DFT-r2SCAN run on GaN with a Hf₀.₅Sn₀.₅O₁.₂₂N₀.₅₂ overlayer (remark: a learned potential made the glass) finished: volumetric mass density of the gate dielectric = 7.63 g/cm^3, optical dielectric constant of the insulator = 4.96
DFT-r2SCAN run on GaN with an Al₂Be₂O₅ overlayer (remark: a learned potential made the glass) finished: volumetric mass density of the gate dielectric = 2.59 g/cm^3, optical dielectric constant of the insulator = 2.56
DFT-r2SCAN run on Si with a Zr₀.₇Er₀.₃O₁.₈₅ overlayer (remark: a learned potential made the glass; this method failed its lab check) finished: volumetric mass density of the gate dielectric = 6.297 g/cm^3, optical dielectric constant of the insulator = 4.297
DFT-r2SCAN run on SiGe with a SiO₁.₂₂N₀.₅₂ overlayer (remark: a learned potential made the glass; this method failed its lab check) finished: volumetric mass density of the gate dielectric = 2.412 g/cm^3, optical dielectric constant of the insulator = 2.592